* Zn2C3 (C2/m, monoclinic): RPA@r2SCAN E_f 0.55 eV atom⁻¹